{"formula": "Tl2Cu2ZrTe4", "sg": "C2/m", "xc": "r²SCANh", "total magnetic moment per formula unit [μB]": 0.00}